A sulfur substitutional on fluorine in C<sub>20</sub>H<sub>10</sub>F<sub>2</sub>N<sub>2</sub>O<sub>2</sub> [P-1] was studied in HSE06 hybrid DFT, where its transition level above valence band (0/-1) equals 2.13 eV and its transition level below conduction band (0/-1) equals 1.62 eV.
Within r2SCAN meta-GGA, Au on Si's site next to interstitial Fe in diamond cubic Si [Fd-3m] (remark: at or just beyond a band edge in HSE06) is found to have a transition level above valence band (+2/+1) of -0.16 eV and a transition level above valence band (-1/-2) of 0.96 eV.
A cobalt substitutional on zinc in Li<sub>3</sub>Zn<sub>2</sub>SbO<sub>6</sub> [C2/m] was studied in r2SCAN with HSE06 band edges, where its transition level above valence band (+2/+1) equals 0.84 eV, its transition level below conduction band (+2/+1) equals 3.71 eV, its transition level above valence band (+1/0) equals 2.44 eV, its transition level below conduction band (+1/0) equals 2.11 eV, its transition level above valence band (0/-1) equals 4.47 eV and its transition level below conduction band (0/-1) equals 0.07 eV.
Within r2SCAN with HSE06 band edges, an arsenic substitutional on sulfur in IrPS [P2<sub>1</sub>3] is found to have a transition level above valence band (0/-1) of 0.23 eV and a transition level below conduction band (0/-1) of 2.48 eV.